{"formula": "V₂Fe", "sg": "#69", "xc": "MS1", "calculated bandgap [eV]": 0.00}
{"formula": "ordered PdGe₀.₇₅Si₀.₂₅", "sg": "#6", "xc": "HSE06", "calculated bandgap [eV]": 0.00}
{"formula": "TlMn₃(BO₃)₄", "sg": "#5", "xc": "HSE06", "calculated bandgap [eV]": 1.95}
{"formula": "Na₂IrH₇", "sg": "#15", "xc": "HSE06", "calculated bandgap [eV]": 4.68}
{"formula": "LaCuTeS", "sg": "#14", "xc": "an optimally tuned hybrid with spin-orbit coupling", "calculated bandgap [eV]": 0.99}
{"formula": "FrLuHgS₃", "sg": "#63", "xc": "HSE06", "calculated bandgap [eV]": 2.91}
{"formula": "Lu₅YO₉", "sg": "#157", "case": "on the lattice of La5YO9", "xc": "HSE06", "calculated bandgap [eV]": 4.44}
{"formula": "ordered Ba₀.₅Sr₀.₅Te", "sg": "#123", "xc": "HSE06", "calculated bandgap [eV]": 2.38}
{"formula": "PtNi₂Cu₃(11-20) surface", "sg": "#187", "case": "7.7 Å film", "xc": "HISS", "calculated bandgap [eV]": 0.00}
{"formula": "Cr2GaC", "sg": "R3m", "xc": "PBEsol", "calculated bandgap [eV]": 0.00, "experiment": "Cr2GaC (Cr2AlC type, P63/mmc): band gap = 0 eV (a metal, no gap)"}
{"formula": "Sr₃As₂O₆", "sg": "#166", "xc": "HSE06", "calculated bandgap [eV]": 4.38}
{"formula": "Hf3TaMn3Fe5", "sg": "P3m1", "xc": "r2SCAN", "calculated bandgap [eV]": 0.00}
{"formula": "MnSe₅", "sg": "#10", "xc": "HSE06", "calculated bandgap [eV]": 0.45}
{"formula": "RbKCl4", "sg": "P-1", "xc": "GW (G0W0 from r2SCAN)", "calculated bandgap [eV]": 5.37}
{"formula": "C₆H₂₁BN₃P", "sg": "#9", "xc": "HSE06", "calculated bandgap [eV]": 6.17}
{"formula": "Ca3AlAs3", "sg": "Pnma", "xc": "HSE06", "calculated bandgap [eV]": 1.35}